First-principles data

DFT-r2SCAN gives fergusonite neodymium orthoniobate a B of 116 GPa.